DFT (r2SCAN) run on NaCl-type CdS finished: λ (r2SCAN, electron doping of 0.1 e/atom) = 0.16, logarithmic average phonon frequency ω_log at a doping of 0.1 electrons per atom in r2SCAN = 22.4 meV, anisotropic Tc at a doping of 0.1 electrons per atom (r2SCAN) = 0.0 K, SC transition temperature (r2SCAN, electron-doped, 0.1 e⁻/atom) = 0.0 K